{"formula": "ZrWCoSi₂", "sg": "I4̄m2, No. 119", "case": "+3% equibiaxial strain in (110), other strain components zero", "xc": "SevenNet-l3i5 (machine-learned potential)", "min. optical phonon freq. at Γ (imag. as negative) [cm⁻¹]": -57.14}
{"formula": "Y3SiC", "sg": "Pm-3m", "xc": "PET-OMat-S (machine-learned potential)", "min. optical phonon freq. at Γ (imag. as negative) [cm⁻¹]": 126.1}
{"formula": "Ba₃Ti₂O₆", "sg": "I4/mmm, No. 139", "xc": "PBEsol", "min. optical phonon freq. at Γ (imag. as negative) [cm⁻¹]": 68.45}
{"formula": "HgMoO₄", "sg": "C2/c, No. 15", "case": "ε_[100] = +1.6%, uniaxial", "xc": "PBEsol", "min. optical phonon freq. at Γ (imag. as negative) [cm⁻¹]": 61.34, "⟨ε∞⟩": 5.628, "static refractive index n(0) averaged over directions": 2.372}
{"formula": "AlTe", "sg": "R3̄m, No. 166", "xc": "r²SCAN+D3(BJ)", "min. optical phonon freq. at Γ (imag. as negative) [cm⁻¹]": 51.89, "lattice thermal conductivity κL along c at 300 K [W/m·K]": 1.499}
{"formula": "ScHfCu", "sg": "I4mm, No. 107", "xc": "PBEsol", "min. optical phonon freq. at Γ (imag. as negative) [cm⁻¹]": 126.0}
{"formula": "Ni₃PdAg", "sg": "C2/c, No. 15", "xc": "EAM (force field)", "min. optical phonon freq. at Γ (imag. as negative) [cm⁻¹]": 52.77}
{"formula": "AlN", "sg": "F-43m", "case": "+3.6% shear strain between [001] and [110]", "xc": "PET-OMAD-S (machine-learned potential)", "min. optical phonon freq. at Γ (imag. as negative) [cm⁻¹]": 635.9}
{"formula": "Si", "sg": "Ia-3", "case": "at 2 GPa", "xc": "LDA", "min. optical phonon freq. at Γ (imag. as negative) [cm⁻¹]": 147.9}
{"formula": "Rh2CuTi3", "sg": "Cmmm", "xc": "r2SCAN", "min. optical phonon freq. at Γ (imag. as negative) [cm⁻¹]": -73.80}
{"formula": "ZnHgSi₂O₆", "sg": "R3, No. 146", "xc": "PBEsol", "min. optical phonon freq. at Γ (imag. as negative) [cm⁻¹]": 78.62, "⟨ε∞⟩": 4.699, "static refractive index n(0) averaged over directions": 2.168}
{"formula": "RhCoInAl", "sg": "F4̄3m, No. 216", "xc": "r2SCAN", "remark": "doubtful: the cells may be in different spin or electronic states, so their differences needn't come from the stated change", "min. optical phonon freq. at Γ (imag. as negative) [cm⁻¹]": 180.8}
{"formula": "ZrAuIn", "sg": "P63/mmc", "xc": "PET-OMAD-S (machine-learned potential)", "min. optical phonon freq. at Γ (imag. as negative) [cm⁻¹]": 47.64}
{"formula": "Pb₇S₂Se₂Te₃", "sg": "R3̄m, No. 166", "xc": "PBEsol", "min. optical phonon freq. at Γ (imag. as negative) [cm⁻¹]": 23.04, "isotropic average of the lattice thermal conductivity tensor at 300 K [W/m·K]": 1.063, "κ_lat ⊥ c at 300 K [W/m·K]": 1.033, "lattice thermal conductivity κL along c at 300 K [W/m·K]": 1.124, "directionally averaged lattice thermal conductivity at 300 K without isotope scattering [W/m·K]": 1.065}
{"formula": "Mg₇HgO₈", "sg": "Pmmm, No. 47", "xc": "PET-MAD-S 1.6 (machine-learned potential)", "min. optical phonon freq. at Γ (imag. as negative) [cm⁻¹]": 90.11, "isotropic average of the lattice thermal conductivity tensor at 300 K [W/m·K]": 5.662, "directionally averaged lattice thermal conductivity at 300 K without isotope scattering [W/m·K]": 5.769}
{"formula": "CsKAuAs", "sg": "Ama2, No. 40", "xc": "PBEsol", "min. optical phonon freq. at Γ (imag. as negative) [cm⁻¹]": 39.11}
{"formula": "SrMgCu2Ge2", "sg": "P-3m1", "xc": "PET-OMAD-S (machine-learned potential)", "min. optical phonon freq. at Γ (imag. as negative) [cm⁻¹]": 84.80}
{"formula": "Fr₂Tl₂I₃Br", "sg": "Pm, No. 6", "case": "ε_[001] = -1%, uniaxial", "xc": "PBEsol", "min. optical phonon freq. at Γ (imag. as negative) [cm⁻¹]": 11.48}
{"formula": "Mn2CoB2", "sg": "Cmmm", "xc": "HSE06", "min. optical phonon freq. at Γ (imag. as negative) [cm⁻¹]": 209.9}
{"formula": "HfCu2", "sg": "P6/mmm", "case": "+2.25% biaxial strain in the (0001) plane, other dimensions held", "xc": "r2SCAN", "remark": "doubtful", "min. optical phonon freq. at Γ (imag. as negative) [cm⁻¹]": 115.4}
{"formula": "Sr₂IrRuFe₂Si₄", "sg": "C222, No. 21", "xc": "PET-OMat-S (machine-learned potential)", "min. optical phonon freq. at Γ (imag. as negative) [cm⁻¹]": 117.9}
{"formula": "Cd₄S₃Te", "sg": "Cmmm, No. 65", "xc": "SevenNet-0 (machine-learned potential)", "min. optical phonon freq. at Γ (imag. as negative) [cm⁻¹]": -49.66}
{"formula": "Sn₇S₅Se₂", "sg": "R3̄m, No. 166", "case": "constrained to the Pb₇S₅Se₂ lattice", "xc": "PBEsol", "min. optical phonon freq. at Γ (imag. as negative) [cm⁻¹]": -75.97}
{"formula": "AgCuZnSiSe₄", "sg": "I4̄, No. 82", "xc": "PBEsol", "min. optical phonon freq. at Γ (imag. as negative) [cm⁻¹]": 42.11, "isotropic average of the lattice thermal conductivity tensor at 300 K [W/m·K]": 1.912, "κ_lat ⊥ c at 300 K [W/m·K]": 1.976, "lattice thermal conductivity κL along c at 300 K [W/m·K]": 1.785, "directionally averaged lattice thermal conductivity at 300 K without isotope scattering [W/m·K]": 1.924}